DFT results

Mo4S7Se (P3m1), at 1 GPa by optB88-vdW → calculated band-gap energy 0.52 eV